{"formula": "Mn₂Ti Laves phase", "xc": "RPBE", "cell volume V (12 atoms) [Å³]": 155.6, "volume per atom [Å³]": 12.97}
{"formula": "Na₃Bi₂UTe₆ (sodium bismuth uranium telluride)", "sg": "C2/m, No. 12", "xc": "r2SCAN+rVV10", "conventional cell volume [Å³]": 782.4, "number of formula units Z": 2}
{"formula": "inverse perovskite Ba3PbO", "sg": "Pm-3m", "xc": "WC", "cell volume V (Z = 1) [Å³]": 160.7}
{"formula": "MoSSe", "sg": "P-3m1, No. 164", "xc": "PBE+D3(BJ)", "unit cell volume [Å³]": 221.5, "number of formula units Z": 4}
{"formula": "Cs₃IrO₂ (cesium iridium oxide)", "sg": "P4₂/mnm, No. 136", "xc": "r2SCAN", "conventional cell volume [Å³]": 351.6, "number of atoms in the cell": 12, "volume per atom [Å³]": 29.30}
{"formula": "Al₃As₂P", "sg": "P3m1, No. 156", "xc": "r2SCAN", "conventional cell volume (Z = 1) [Å³]": 132.3, "volume per atom [Å³]": 22.04}
{"formula": "La7Ta3W4O30", "sg": "P-1", "xc": "HSE06", "unit cell volume [Å³]": 580.4, "number of atoms in the cell": 44}
{"formula": "Zr-Pb compound Zr₅Pb₃", "sg": "P6₃/mcm, No. 193", "xc": "r2SCAN", "unit-cell volume [Å³]": 378.1, "number of formula units Z": 2}
{"formula": "NaLiCl₂ (sodium lithium chloride)", "sg": "R-3m, No. 166", "xc": "r2SCAN+rVV10", "unit cell volume (hexagonal axes) [Å³]": 227.4, "number of formula units Z": 3}
{"formula": "anti-Ruddlesden-Popper Ba4Sb2O", "sg": "I4/mmm", "xc": "PBE", "conventional cell volume (14 atoms) [Å³]": 523.5}
{"formula": "Pt3Au5", "sg": "P4mm", "xc": "EAM (force field)", "volume of the unit cell (Z = 1) [Å³]": 130.7, "volume per atom [Å³]": 16.34}
{"formula": "NbSnSe₄ (niobium tin selenide)", "sg": "P-3m1, No. 164", "xc": "PBE+D3(BJ)", "unit cell volume (6 atoms) [Å³]": 138.8, "volume per atom [Å³]": 23.13}
{"formula": "molybdite (MoO₃)", "xc": "SOGGA11", "remark": "doubtful", "volume of the unit cell [Å³]": 219.1, "number of atoms in the cell": 16}
{"formula": "Cu7O3", "sg": "R-3", "xc": "r2SCAN", "unit cell volume (hexagonal axes, Z = 12) [Å³]": 1486, "volume per atom [Å³]": 12.38}
{"formula": "A-type Pr₂O₃", "xc": "r2SCAN", "cell volume [Å³]": 79.95, "number of formula units Z": 1}
{"formula": "MgB2O4", "sg": "C2/c", "xc": "HSE06", "unit cell volume (28 atoms) [Å³]": 219.5}
{"formula": "Mg-Rh-Pd-Pb compound Mg₅RhPd₅Pb", "sg": "P4/nmm, No. 129", "xc": "r2SCAN", "unit cell volume (24 atoms) [Å³]": 389.5, "volume per atom [Å³]": 16.23}
{"formula": "BeRh2O4", "sg": "Pnma", "xc": "HSE06", "conventional cell volume [Å³]": 266.8, "number of atoms in the cell": 28, "volume per atom [Å³]": 9.530}
{"formula": "MgZn₅O₆ (magnesium zinc oxide)", "sg": "P3m1, No. 156", "xc": "PBEsol", "unit cell volume [Å³]": 142.3, "number of formula units Z": 1}
{"formula": "Mo-Al compound MoAl", "sg": "P4/nmm, No. 129", "xc": "r2SCAN", "unit cell volume (Z = 2) [Å³]": 60.92}
{"formula": "Ta-Os compound Ta₅Os", "sg": "Cmmm, No. 65", "xc": "PBEsol", "volume of the unit cell [Å³]": 202.8, "number of formula units Z": 2}
{"formula": "La₃TiAl₂O₉ (lanthanum titanium aluminum oxide)", "sg": "P4/mmm, No. 123", "xc": "PBEsol", "volume of the unit cell (15 atoms) [Å³]": 168.6}
{"formula": "Bi₃Ga₃Cd₃SeS₂", "sg": "Cm, No. 8", "xc": "r2SCAN+rVV10+SOC", "unit cell volume [Å³]": 691.4, "number of formula units Z": 2}
{"formula": "Co-Ni-Cu-Hg compound Co₃NiCu₃Hg", "sg": "P-6m2, No. 187", "xc": "PBEsol", "volume of the unit cell [Å³]": 96.14, "number of atoms in the cell": 8, "volume per atom [Å³]": 12.02}
{"formula": "Ni2Cu4Zn5Ga2", "sg": "R-3m", "xc": "r2SCAN", "unit cell volume (hexagonal axes, 39 atoms) [Å³]": 500.4}
{"formula": "BaPbTe₂ (barium lead telluride)", "sg": "R3m, No. 160", "xc": "PET-MAD-S 1.6 (machine-learned potential)", "conventional cell volume (hexagonal axes, Z = 3) [Å³]": 469.0}
{"formula": "V-Mo-Sn compound V₃Mo₃Sn₂", "sg": "R32, No. 155", "xc": "r2SCAN", "volume of the unit cell (hexagonal axes, 24 atoms) [Å³]": 376.6}
{"formula": "MgPb₂SeTe₂", "sg": "I4mm, No. 107", "xc": "r2SCAN", "cell volume (Z = 2) [Å³]": 365.2}
{"formula": "CaZn₃O₄ (calcium zinc oxide)", "sg": "C2/m, No. 12", "xc": "LDA", "conventional cell volume [Å³]": 162.9, "number of atoms in the cell": 16, "volume per atom [Å³]": 10.18}
{"formula": "Zr-V-Mo compound ZrV₂Mo₃", "sg": "P2/m, No. 10", "xc": "r2SCAN", "volume of the unit cell (Z = 1) [Å³]": 94.22, "volume per atom [Å³]": 15.70}
{"formula": "Ti-Nb compound TiNb", "sg": "Cmmm, No. 65", "xc": "r2SCAN", "volume of the unit cell [Å³]": 70.96, "number of atoms in the cell": 4, "volume per atom [Å³]": 17.74}
{"formula": "Al₅NAs₄", "sg": "R3m, No. 160", "xc": "PET-OMAD-S (machine-learned potential)", "conventional cell volume (hexagonal axes, Z = 3) [Å³]": 605.1}